DFT results

GGA-PBEsol predicts that trigonal CsRbSF6 (P3m1) has a conventional cell volume of 154.6 Å³ and a number of atoms in the cell of 9.